## NpAlBa2Te5 in Cmc2_1
r²SCAN+rVV10 results
unit cell volume (Z = 4): 1302 Å³
volume per atom: 36.16 Å³

## Pt2Ni2CoRh in Cm
r2SCAN results
unit cell volume: 155.9 Å³
number of atoms in the cell: 12
volume per atom: 12.99 Å³